Calculated properties

Task: estimate the r2SCAN+rVV10 result for YGaS3 (space group Ama2).
Answer: formation energy from the elements -1.56 eV atom⁻¹

Task: estimate the HSE06 result for Tl2O (space group R-3m).
Answer: calculated smallest direct band-gap energy Eg,dir 1.13 eV

Task: estimate the r2SCAN result for a dilute Rh solute in theta-TaN (space group P-6m2) (remark: it replaces Ta; with a chemical potential of -1.59 eV for the replaced atom).
Answer: solution energy referenced to the solute's elemental chemical potential 2.51 eV

Q: What does r2SCAN+U give for weberite Na2MnCrF7?
A: The ab-plane effective electron mass is 14 m₀.

Q: What does r2SCAN+rVV10 with HSE06 band edges give for MgO(100) [Fm-3m] on a KO(010) [Cmce] substrate?
A: The VBO (MgO relative to KO) is -1.09 eV and the CBO (MgO relative to KO) is 1.36 eV.

Q: What does r2SCAN give for a neutral Ni vacancy (5-fold site) in Ni2HfGe2 (space group P4/nmm) (40-atom cell)?
A: The average outward displacement of the defect's nearest neighbors is -0.141 angstrom and the largest displacement of a host atom is 0.164 angstrom.

Task: estimate the HSE06 result for Mg on Hf's site next to Y on Zr's site in HfZrO4 (space group Pc) (an ordered alloy) (remark: the host may rearrange around Mg_Hf–Y_Zr(+1); shallow levels aren't counted).
Answer: most positive stable charge state 1 e

Q: What does r2SCAN+rVV10 give for Ca5As8 (space group C2/m)?
A: The shortest As–As distance is 2.38 angstrom and the closest Ca–As contact distance is 3.00 angstrom.

Q: What does r2SCAN give for Pt4Ag (space group Immm)?
A: The interband contribution to ε2 at 0.5 eV is 144, the interband contribution to ε2 at 0.75 eV is 101, the interband contribution to ε2 at 1 eV is 79, the interband contribution to ε2 at 1.25 eV is 51, the interband contribution to ε2 at 1.5 eV is 35 and the interband contribution to ε2 at 2 eV is 22.

Task: estimate the r2SCAN+rVV10 result for non-crystalline Ti-Hf-Al-O (cation ratio Ti:Hf:Al = 55:27:18) (remark: a learned potential made the glass; this method failed its lab check; its conductivities tend to be low).
Answer: vibrational thermal conductivity at 600 K in the Allen–Feldman model 1.23 W m-1 K-1

Task: estimate the r2SCAN result for Hf4ZnGe (space group P4/mcc).
Answer: hafnium 5d density of states at the Fermi energy per eV per hafnium atom 1.04, zinc 3d density of states at the Fermi energy per eV per zinc atom 0.026, germanium 4s density of states at the Fermi energy per eV per germanium atom 0.027 and germanium 4p density of states at the Fermi energy per eV per germanium atom 0.19

Q: What does LDA give for Pb substituting for Sn in YZnSn (space group P63/mmc) (1 in 12)?
A: The D(E) averaged from about 0.4 eV below to about 0.4 eV above EF is 0.206 states/eV per atom.